Computed values

[r²SCAN] PbAlTeO₆ [P3̄1c, No. 163]: states at the Fermi level per eV per atom of its element (Pb 6s) = 0.71, states at the Fermi level per eV per atom of its element (Pb 6p) = 0.016, states at the Fermi level per eV per atom of its element (Al 3p) = 0.019, states at the Fermi level per eV per atom of its element (Te 5s) = 0.009, states at the Fermi level per eV per atom of its element (Te 5p) = 0.021, states at the Fermi level per eV per atom of its element (O 2p) = 0.21
[r²SCAN] Ta5Sn2Si [I4/mcm]: mean Bader charge (Ta) = 0.62 e, mean Bader charge (Sn) = -0.95 e, mean Bader charge (Si) = -1.19 e